First-principles data

Q: What does r2SCAN with spin–orbit coupling give for Rb2Po [Fm-3m]?
A: The energy separation of the spin-split valence bands is 0.00 meV, the valence-band linear Rashba/Dresselhaus spin-splitting coefficient is 0.00 eV Å, the conduction band spin-splitting energy is 0.00 meV and the spin-splitting parameter α of the conduction band is 0.00 eV Å.